First-principles data

* InAl5P2Sb4 (Cm): PBEsol unit cell volume (Z = 2) 645.5 Å³, volume per atom 26.90 Å³